TaNiTe2 (space group Pmna), (010) surface, no spin | r²SCAN+rVV10 | work function: 4.40 eV
PrAl₂Si₂ (0001) (space group P3̄m1, #164) | DFT (r2SCAN) | work function: 4.34 eV
LuPt₂Cu₃ (202̄1) (space group P6/mmm, #191) | r²SCAN+rVV10 | work function: 4.26 eV
Pd₃Bi (010) (space group Pmma, #51), outermost layer PdBi, subsurface 2 Pd | DFT (r2SCAN) | work function: 4.16 eV
Fe₃Co₄Ge (112) (space group P4/mmm, #123) | DFT (r2SCAN) | work function: 4.80 eV
La₄Se₃S (010) (space group Cmmm, #65), outermost layer La, subsurface 2 Se | r²SCAN+rVV10 | work function: 2.43 eV
NbCuSn (010) (space group Pnma, #62), film thickness 7.8 Å | HSEsol+SOC | work function: 4.31 eV
Ba₅SrMg₄ (001) (space group P4/mmm, #123), outermost layer Sr, subsurface Ba | DFT (r2SCAN) | work function: 2.53 eV
Ca3Rh4Al12 (space group P63/mmc), (10-10) surface, ending in 4 Al over Ca | DFT (r2SCAN) | work function: 3.85 eV
La₄PdAu₃ (010) (space group Pmm2, #25), outermost layer La₂Au₂, subsurface La₂PdAu | DFT (r2SCAN) | work function: 3.04 eV
HoPd2Sn (space group Fm-3m), (111) surface, ending in Pd over Sn | DFT (r2SCAN) | work function: 4.42 eV
TaSe4 (space group P4/mcc), (100) surface, ending in Se over Se and Ta | DFT (r2SCAN) | work function: 5.43 eV
Ti₆SnSb₂ (101̄0) (space group P6̄2m, #189), film thickness 18.6 Å | r²SCAN+SOC | work function: 3.87 eV
CeOs2B2 (space group Fddd), (111) surface, ending in Ce over B | DFT (r2SCAN) | work function: 3.08 eV
YCuAgIn (space group F-43m), (111) surface, ending in Y over Cu | DFT (r2SCAN) | work function: 2.62 eV
La₂YSi₂ (100) (space group P4/mbm, #127), outermost layer La, subsurface Si | DFT (r2SCAN) | work function: 2.69 eV
Mn₂HgGa (102) (space group P4/mmm, #123) | DFT (r2SCAN) | work function: 4.42 eV
In3SbTe2 (space group Immm), (103) surface | RPBE | work function: 4.24 eV
CaRhSn₂ (010) (space group Cmcm, #63), outermost layer Ca, subsurface 2 Sn | DFT (r2SCAN) | work function: 2.99 eV
HfNb₆Mo₂ (101̄) (space group C2/m, #12) | DFT (r2SCAN) | work function: 4.19 eV
Ir₂Ni (001) (space group Immm, #71), film thickness 11.7 Å | hybrid DFT (HSE06) | work function: 4.61 eV
NpAu2Si2 (space group I4/mmm), (001) surface, ending in half a plane of Au over Si | DFT (r2SCAN) | work function: 4.28 eV
C15 HfCo2 (space group Fd-3m), (331) surface | DFT (r2SCAN) | work function: 3.88 eV
Mn₃FeCo₄ (101) (space group P4/mmm, #123), outermost layer a half layer of Fe, subsurface Co | DFT (r2SCAN) | work function: 3.92 eV